DFT results

Within r²SCAN with independent particles and HSE06's gap, at long wavelengths, GaO in No. 194 is found to have a zero-frequency birefringence at the independent-particle level of 0.000 and a zero-frequency IPA refractive index n(0) of 2.16.